DFT results

compound, space group, functional, remark, magnetic moment [μB/formula unit]
KBaNb2O6, Fm-3m, r²SCAN, -, 0.00
Ruddlesden–Popper K₂La₂Ti₃O₁₀, -, r²SCAN, -, 0.00
HfZrVS6, P3m1, LDA, another spin order may be lower, 1.02
LuHfN₂, R3̄m, r²SCAN, -, 0.00